{"formula": "AgInSe", "sg": "Cmcm", "xc": "DFT-PBEsol", "minimum optical phonon frequency ω_min at the Γ point (imaginary modes negative) [1/cm]": -37.42}
{"formula": "C4H7Al3FN2O12P3", "sg": "#2", "xc": "r2SCAN+rVV10", "conduction-band effective mass 2° off the ac-plane normal [m₀]": 31}